| compound | space group | method | result |
|---|---|---|---|
| AuAgCl6 | P312 | DFT-r2SCAN | unit cell volume (Z = 1) 189.7 Å³; volume per atom 23.72 Å³ |
| Te | P212121 | PET-OMAD-S (machine-learned potential) | unit cell volume (16 atoms) 548.4 Å³ |
| ordered Hf0.5Ti0.5O2 | I-4m2 | DFT-PBE | unit cell volume 155.2 Å³; number of atoms in the cell 12; volume per atom 12.93 Å³ |
| K5ClF4 | R-3m | DFT-r2SCAN | unit cell volume (hexagonal axes) 626.1 Å³; number of atoms in the cell 30 |
| Zr4Ge2CN | P-3m1 | DFT-r2SCAN | unit cell volume 129.5 Å³; number of formula units Z 1 |
| Zr6MoCl12 | R-3 | DFT-r2SCAN | unit cell volume (hexagonal axes, Z = 3) 1474 Å³ |
| InTlF6 | R-3 | DFT-HSE06 | unit cell volume (hexagonal axes, 24 atoms) 397.9 Å³ |
| ScCuAu3Sn | R3m | DFT-r2SCAN | unit cell volume (hexagonal axes) 332.7 Å³; number of formula units Z 3; volume per atom 18.49 Å³ |
| HfS2Br2 | C2/m | rev-vdW-DF2 | unit cell volume (20 atoms) 519.8 Å³; volume per atom 25.99 Å³ |
| FeRhPt14 | Amm2 | DFT-r2SCAN | unit cell volume (32 atoms) 484.2 Å³ |
| Mg2Sc2O5 | P63/mmc | rigid-ion Morse (force field) | unit cell volume 226.2 Å³; number of atoms in the cell 18; volume per atom 12.57 Å³ |
| GaIn4As3P2 | R3m | PBE0 | unit cell volume (hexagonal axes, 30 atoms) 785.4 Å³ |
| LuScMn2Ru2Si4 | C222 | PET-OMat-S (machine-learned potential) | unit cell volume (20 atoms) 313.2 Å³; volume per atom 15.66 Å³ |
| Li2B2O5 | C2 | r2SCAN+rVV10 | unit cell volume 139.1 Å³; number of atoms in the cell 18; volume per atom 7.730 Å³ |
| WFeZn2 | P4/mmm | DFT-PBEsol | unit cell volume (Z = 1) 53.93 Å³ |
| YbTl3 | Pm-3m | r2SCAN+rVV10 | unit cell volume 105.4 Å³; number of formula units Z 1 |
| LiRhAl2 | Fm-3m | DFT-PBEsol | unit cell volume 214.1 Å³; number of atoms in the cell 16 |
| Y2O3 | R3 | DFT-r2SCAN | unit cell volume (hexagonal axes) 805.1 Å³; number of atoms in the cell 45; volume per atom 17.89 Å³ |
| Sr2Ni4Mg3Zn3 | P2/m | PET-OMat-S (machine-learned potential) | unit cell volume (12 atoms) 224.3 Å³ |
| VBO3 | Pnma | DFT-PBE | unit cell volume (20 atoms) 188.0 Å³; volume per atom 9.400 Å³ |
| BaSrAgGe | R3m | PET-MAD-S 1.6 (machine-learned potential) | unit cell volume (hexagonal axes, 12 atoms) 467.6 Å³; volume per atom 38.97 Å³ |
| LaZr | Pm-3m | DFT-PBEsol | unit cell volume 53.40 Å³; number of atoms in the cell 2; volume per atom 26.70 Å³ |
| Cs2TlSbI6 | C2/m | r2SCAN+rVV10 | unit cell volume (Z = 2) 948.8 Å³ |
| BaFeRhP2 | I-4m2 | DFT-r2SCAN | unit cell volume (Z = 2) 189.0 Å³ |